potassium yttrium diphosphate (KYP₂O₇) in P2₁/c; r2SCAN shifted to the HSE06 gap; refractive index extrapolated to infinite wavelength: 1.56; electronic contribution to the dielectric constant: 2.42; RI at 589 nm: 1.57; long-wavelength refractive-index anisotropy: 0.016; optical birefringence at 589 nm: 0.017; Abbe value: 72
Mg3Si6P8 in P4332; r2SCAN shifted to the HSE06 gap; refractive index extrapolated to infinite wavelength: 2.86; electronic contribution to the dielectric constant: 8.18; RI at 589 nm: 3.15; photon energy hν at the 1 per micron onset of direct absorption: 2.73 eV; calculated blueshift of the absorption onset from the bandgap: 0.04 eV; photon energy hν at the 10 per micron onset of direct absorption: 2.93 eV